DFT results

1. Nb-Si-O glass (cation ratio Nb:Si = 61:39): r²SCAN+rVV10 (remark: a learned potential made the glass; the cells have voids) harmonic heat capacity (500 K) 0.664 J/(g K), harmonic heat capacity (600 K) 0.696 J/(g K)
2. beryllium dibromide (BeBr2) (space group Ibam): HSE06+BSE binding energy of the lowest direct exciton 0.675 eV, refractive index at 589 nm with excitons 1.929
3. FrK2PtO2 (space group Pnnm): r2SCAN nearest neighbours (Pt–O) 1.94 Å, nearest neighbours (K–O) 2.56 Å, nearest neighbours (Fr–O) 3.29 Å
4. AgHg2InS4 (space group I-42m): r²SCAN+rVV10 density 6.27 g/cm³, energy above competing phases 23 meV/atom, cohesive energy 2.83 eV/atom
5. BiCuTe2 (space group Pnma): r2SCAN bulk modulus 36 GPa
6. HgMgP4Sn2 (space group I-4), temperature: 300, mass of: Hg, mass: 112.4: Boltzmann equation in r²SCAN+rVV10, with Hg's mass set to 112.4 share of the lattice thermal conductivity that is tunnelling between modes at 300 K by the Boltzmann equation in r2SCAN, with one element's mass changed 1.07 %, share of the heat-carrying phonons' scattering that is by four-phonon collisions at 300 K by the Boltzmann equation in r2SCAN, with one element's mass changed 23.4 %, free path beyond which half of the heat is carried at 300 K by the Boltzmann equation in r2SCAN, with one element's mass changed 173.5 nm, lattice thermal conductivity along a at 300 K by the Boltzmann equation in r2SCAN, with one element's mass changed 6.00 W/(m K), lattice thermal conductivity along b at 300 K by the Boltzmann equation in r2SCAN, with one element's mass changed 6.00 W/(m K), lattice thermal conductivity along c at 300 K by the Boltzmann equation in r2SCAN, with one element's mass changed 5.47 W/(m K)
7. ZrPtAl5 (space group P4/mmm): r2SCAN resistivity times mean free path along worst axis 31.3 ×10⁻¹⁶ Ω m²
8. Cu4Ga2MgMn (space group P4/mmm): r2SCAN energy of formation -0.13 eV/atom
9. MgZnC4N4S4 (space group I-4): TM (remark: doubtful: it relaxed to a cell whose proportions differ from the given one's by over 8%) energy of formation -0.14 eV/atom
10. AgCrSe4Zr (space group Imma): r²SCAN shifted to the HSE06 gap refractive index at long wavelengths 3.25, electronic permittivity 10.6, refractive index at 589 nm 3.60, birefringence at long wavelengths 0.085, birefringence at 589 nm 0.446, onset of direct absorption at 1 per μm 1.06 eV
11. LaCuGa2Si (space group Imm2): r2SCAN mean Bader charge (La) 1.47 e, mean Bader charge (Cu) -0.33 e, mean Bader charge (Ga) -0.26 e, mean Bader charge (Si) -0.62 e
12. cobalt metastannate (CoSnO3) (space group R3c): r²SCAN+U vibrational free energy (50 K) 65 meV/atom, vibrational free energy (100 K) 64 meV/atom, vibrational free energy (200 K) 56 meV/atom, vibrational free energy (298 K) 40 meV/atom, vibrational free energy (600 K) -44 meV/atom, vibrational free energy (1000 K) -212 meV/atom
13. glassy iron-cobalt-phosphorus (48 at.% Fe, 40 at.% Co and 12 at.% P): r2SCAN (remark: a learned potential made the glass) density 7.775 g/cm³, mean coordination 12.45, mean bond length 2.541 Å, formation energy -0.052 eV/atom
14. Cd4S3Se (space group Pmn21), interstitial S: r²SCAN+rVV10 with HSE06 band edges unpaired electrons (charge +2) 0.00, unpaired electrons (charge +1) 1, unpaired electrons (charge 0) 0.00
15. BaCl2H (space group P2/m): N12 static permittivity 8.8
16. NbZn2 (space group P63/mmc): r2SCAN absorption of a small sphere in water (400 to 700 nm) 16 μm²/μm³, absorption of a small sphere in water (700 to 1350 nm) 3.5 μm²/μm³
17. LaSe3Zr (space group Cmcm): r²SCAN+rVV10 plasma frequency 2.57 eV, rms Fermi velocity 4.46 ×10⁵ m/s, resistivity times mean free path 35.1 ×10⁻¹⁶ Ω m², lowest plasma frequency 1.17 eV, highest plasma frequency 3.65 eV, resistivity times mean free path along best axis 18.4 ×10⁻¹⁶ Ω m²
18. FeNi3Pd (space group P-1): r2SCAN electrons per atom (filled shells, Fe 3d) 6.6, band centre from the Fermi level (filled shells, Fe 3d) -3.59 eV, electrons per atom (filled shells, Ni 3d) 8.8, band centre from the Fermi level (filled shells, Ni 3d) -2.19 eV, electrons per atom (filled shells, Pd 4d) 9.3, band centre from the Fermi level (filled shells, Pd 4d) -3.65 eV
19. rutile-type magnesium dihydride: vdW-DF2 calculated band gap 4.30 eV
20. Co2FeSi(110) [Fm-3m]/InGaP2(100) [P-4m2] [zincblende (110)]: r²SCAN+rVV10 shortest distance across 2.24 Å, interface dipole 0.61 eV
21. CrNaO4Sr (space group P21/m): r²SCAN+U mean electron mass 14.00 m_e
22. NaMoSiO5 (space group C2/c): r²SCAN+U magnetisation 0.12 T
23. As2Ni2Zr (space group I4/mmm): PBEsol volume 14.7 Å³/atom
24. CNTa2 (space group P3m1): PET-OMat-S (machine-learned potential) lowest optical phonon at the zone centre (negative if imaginary) 72.29 cm⁻¹
25. Ca2Cu(AsO4)2·2H2O (space group P21/c): r2SCAN bulk over shear modulus 1.91, longitudinal sound speed 5.85 km/s, transverse sound speed 3.25 km/s, mean sound speed 3.62 km/s, Debye temperature 490 K, minimum lattice thermal conductivity 1.4 W/(m K)
26. vaterite CaCO3 (space group C2/c): r²SCAN+SOC valence spin splitting 0.00 meV, valence spin splitting coefficient α 0.00 eV Å, conduction spin splitting 0.00 meV, conduction spin splitting coefficient α 0.00 eV Å
27. Zn2TiO4 (space group Fd-3m), at 300 K: r2SCAN lattice thermal conductivity 9.4 W/(m K), isotopically pure lattice thermal conductivity 9.5 W/(m K), lattice thermal conductivity in 100 nm grains 5.3 W/(m K), lattice thermal diffusivity 3.1 mm²/s, isochoric heat capacity 3.04 MJ/(m³ K), heat capacity weighted anharmonic linewidth percent of frequency 3.3
28. CuMn2Ni2Pd (space group I4/mmm), I4/mmm-ordered, unlike-pair fraction 56%: PBEsol density of states within about 0.4 eV of the Fermi level 0.637 states/eV per atom, spin polarisation near the Fermi level -1.85 %, largest spin moment on one atom 3.478 μB, energy relative to the I4/mmm order with 67% unlike pairs 4.431 meV/atom
29. BiMgF5 (space group C2/c): r²SCAN+SOC valence spin splitting 0.00 meV, valence spin splitting coefficient α 0.00 eV Å, conduction spin splitting 0.00 meV, conduction spin splitting coefficient α 0.00 eV Å
30. maleevite (B2BaO8Si2): r2SCAN energy of formation -3.00 eV/atom
31. SnSe2 (space group R-3m), carriers: electrons: HSE06 with spin-orbit coupling where it matters, over all directions mean electron mass 0.34 m_e; vs experiment: SnSe2 (trigonal, P-3m1): electron mass 2.9 m_e (density-of-states)
32. yttrium molybdate (Y2Mo3O12) (space group P-421m), C substituting for O, 4e (0.37, 0.87, 0.69): HSE06 (remark: further charges may be stable) transition level above valence band (+4/+3) 1.28 eV, transition level below conduction band (+4/+3) 3.74 eV, transition level above valence band (+3/+2) 2.18 eV, transition level below conduction band (+3/+2) 2.84 eV, transition level above valence band (+2/+1) 2.97 eV, transition level below conduction band (+2/+1) 2.05 eV